First-principles data

When C6H6CuN2O4 (C2/c) is calculated with r2SCAN+rVV10, the copper 3d occupation number per atom is 9.3, the normalized first moment of the occupied Cu 3d projected density of states about the VBM is -2.05 eV, the carbon 2p occupation number per atom is 2.3, the normalized first moment of the occupied C 2p projected density of states about the VBM is -6.03 eV, the oxygen 2p occupation number per atom is 4.8 and the normalized first moment of the occupied O 2p projected density of states about the VBM is -3.70 eV. When a tetragonal Bi2O2Se(103)/cubic SiGe(110) stack is calculated with r2SCAN+rVV10, the W_sep is 1.54 J m⁻² and the minimum interfacial distance is 1.68 Å. When Zr2FeNiSb2 (R3m, #160) is calculated with DFT-r2SCAN, the bulk modulus K is 139 GPa. When TaVAl2 (P4/mmm) is calculated with DFT-r2SCAN, the L* is 79, the a* value is 2, the b* is 6 and the C* is 6. When C12H12N4 (C2/c) is calculated with r2SCAN+rVV10, the conduction-band effective mass is 2.60 m_e. When mobile holes (h⁺) in layered perovskite potassium tetrafluorozincate is calculated with HSE06 + spin-orbit coupling, the max. power factor/τ (T = 300 K) is 8.4 ×10¹⁰ W/(m K² s), the max. power factor/τ (T = 600 K) is 32 ×10¹⁰ W/(m K² s) and the max. power factor/τ (T = 900 K) is 50 ×10¹⁰ W/(m K² s). When BaRhIr2Ga4 (R-3m, #166) is calculated with DFT-r2SCAN, the L* is 76, the a* value is -4, the b* is 5 and the C* is 6. When a tetragonal InGaSb2(100) [zincblende (110)]/cubic CdTe(110) heterostructure is calculated with r2SCAN+rVV10 with HSE06 band edges, the valence band offset E_v(InGaSb2) − E_v(CdTe) is 0.761 eV and the conduction band offset E_c(InGaSb2) − E_c(CdTe) is -0.418 eV. When trigonal SiO2(10-10) covered by fcc Rh(111) is calculated with r2SCAN+rVV10 with HSE06 band edges (remark: this method failed a lab check: a barrier's change between two metals on one substrate), the n-type SBH is 3.98 eV and the p-type SBH is 3.88 eV. When Co3Rh2Pt2 (C2/m, #12) is calculated with DFT-r2SCAN, the V/N is 13.2 Å^3/atom. We ran r2SCAN+U on NaTl2TiF6 (I4/mmm, #139) and found that its calculated minimum vertical gap between the valence and conduction bands is 1.78 eV and its calculated band gap including spin-orbit coupling is 1.48 eV. When LiSrBO3(100) (P21/c, #14) (terminated by O over Li, from the bulk band edges) is calculated with DFT-HSE06, the surface electron affinity is 0.49 eV. We ran DFT-r2SCAN on SrNdAl3O7 (Cmm2, #35) and found that its electron density-of-states effective mass is 0.49 m_e, its conduction band effective density of states N_c at room temperature is 8.5e+18 cm⁻³, its energy distance from the lowest conduction band to the next is 0.70 eV, its hole effective mass m_h* is 5.5 m_e, its hole DOS mass m_dh is 6.4 m_e and its valence-band effective DOS at room temperature is 4e+20 cm⁻³. We ran derived from the RPA on the spins' coupling (on r2SCAN+U's orbitals) on VPS3 (vanadium phosphorus trisulfide) (C2/m, #12) and found that its E_FM − E_AFM for the lowest antiparallel configuration (RPA) is 182 meV per magnetic atom. We ran DFT-r2SCAN on CaNpS3 (Pnma, #62) and found that its magnitude of m_s(Np) with SOC is 2.78 Bohr magnetons and its net spin moment with SOC is 2.87 μB per formula unit. When C14H18 (P21/c, #14) is calculated with r2SCAN+rVV10, the K/G is 1.89, the compressional wave velocity is 4.05 km s⁻¹, the sound velocity v_T (shear mode) is 2.25 km s⁻¹, the average sound speed v_avg is 2.51 km s⁻¹, the Debye temperature T_D is 373 K and the minimal lattice thermal conductivity (k_min) is 1.2 W m⁻¹ K⁻¹.